Calculated properties

compound & symmetry & method & result \\
\hline
AuSn₄Se₂S & No. 10 & r2SCAN+rVV10 & resistivity–mean free path product along the worst axis 22.2 ×10⁻¹⁶ Ω m² \\
Ba₃Mg₄Ag₄ & No. 71 & r2SCAN & resistivity–mean free path product along the worst axis 41.0 ×10⁻¹⁶ Ω m² \\
Ti₂FeNiIr₂Al₂ & No. 115 & r2SCAN & resistivity–mean free path product along the worst axis 23.1 ×10⁻¹⁶ Ω m² \\
Ti2Ta3W & P-1 & r2SCAN & resistivity–mean free path product along the worst axis 12.1 ×10⁻¹⁶ Ω m² \\
Co₂FeSe₄ & No. 8 & r2SCAN & resistivity–mean free path product along the worst axis 141 ×10⁻¹⁶ Ω m² \\
BaCaCuGe₃ & No. 69 & r2SCAN & resistivity–mean free path product along the worst axis 112 ×10⁻¹⁶ Ω m² \\
SrRhSn₅ & No. 123 & r2SCAN & resistivity–mean free path product along the worst axis 28.1 ×10⁻¹⁶ Ω m² \\
La5RuSn2 & Pbam & r2SCAN & resistivity–mean free path product along the worst axis 36.7 ×10⁻¹⁶ Ω m² \\
LaGd2Mg3Pd2Au & Amm2 & r2SCAN & resistivity–mean free path product along the worst axis 30.3 ×10⁻¹⁶ Ω m² \\
SrCu₂In₃ & No. 63 & r2SCAN & resistivity–mean free path product along the worst axis 66.1 ×10⁻¹⁶ Ω m² \\
Rh₄Zn₃In & No. 166 & r2SCAN & resistivity–mean free path product along the worst axis 11.4 ×10⁻¹⁶ Ω m² \\
NiRh₂B & No. 62 & r2SCAN & resistivity–mean free path product along the worst axis 17.1 ×10⁻¹⁶ Ω m²; degree of spin polarization of the current 38 % \\